Computed values

monoclinic Au11In9 in C2/m, No. 12
functional: r2SCAN
average net Bader charge per Au atom: -0.61 e
average net Bader charge per In atom: 0.75 e

tetragonal IrPt4Rh5 in P4/mmm, No. 123
functional: r2SCAN
stiffness matrix element C11: 474 GPa
stiffness matrix element C12: 161 GPa
stiffness matrix element C13: 205 GPa
stiffness matrix element C33: 382 GPa
stiffness matrix element C44: 147 GPa
stiffness matrix element C66: 107 GPa

WO3 in P63/mcm
functional: r2SCAN
mean Bader atomic volume of tungsten: 8.9 Å^3
mean Bader atomic volume of oxygen: 14.7 Å^3

Sr2GaSnBi in Pmmn
functional: r2SCAN+rVV10
imaginary part of the interband dielectric function at 0.5 eV: 3.6
imaginary part of the interband dielectric function at 0.75 eV: 22
imaginary part of the interband dielectric function at 1 eV: 16
imaginary part of the interband dielectric function at 1.25 eV: 10
imaginary part of the interband dielectric function at 1.5 eV: 12
imaginary part of the interband dielectric function at 2 eV: 17

Y5GaS9 in P-1, (001) surface, ending in S over S and Y, from the bulk band edges
functional: r2SCAN+rVV10
surface ionisation energy: 6.00 eV

amorphous Zr50La30Hf20 oxide
functional: r2SCAN+rVV10
remark: a learned potential made the glass
site-averaged Hf Born charge: 5.04 e
site-averaged La Born charge: 4.29 e
site-averaged O Born charge: -2.59 e
site-averaged Zr Born charge: 5.03 e

SrPdAl3 in I4mm, (100) surface, 6.5 Å film
functional: PBEsol
theoretical electronic band gap: 0.00 eV

rhombohedral BiGe2ScTe6 in R3, No. 146
functional: r2SCAN+rVV10
B_0: 26 GPa

zincblende magnesium selenide, +1.5% (001) biaxial strain
functional: mTASK
strong optical absorption onset E_onset at 10 μm⁻¹: 6.677 eV
optical reflectance for 589 nm light: 8.606 %
index of refraction at 589 nm: 1.830
k at 589 nm: 0.000
index of refraction at 193 nm: 2.433
k at 193 nm: 0.120
experiment: unstrained MgSe (phase not stated): refractive index 2.44 (at 589 nm)

tetragonal AuGaSrZn2 in I4mm, No. 107
functional: r2SCAN
closest Zn–Ga contact distance: 2.55 Å
closest Au–Ga contact distance: 2.58 Å
closest Sr–Au contact distance: 3.36 Å

NbCuIn in I4mm
functional: r2SCAN
unscreened Drude plasma energy: 4.58 eV
minimum unscreened ħω_p over polarizations: 2.87 eV
first (lowest) plasmon energy: 14.55 eV
fraction of incident sunlight absorbed by an opaque specimen: 45 %
luminous transmittance T_lum for a 10 nm thin film: 24 %
spectral width of the hyperbolic regime: 0.00 eV

monoclinic Ca2HfO6V in P21/c, No. 14
functional: r2SCAN+U
vibrational free energy at 50 K: 62 meV per atom
vibrational free energy at 100 K: 61 meV per atom
vibrational free energy at 200 K: 52 meV per atom
vibrational free energy at 298 K: 36 meV per atom
vibrational free energy at 600 K: -52 meV per atom
vibrational free energy at 1000 K: -225 meV per atom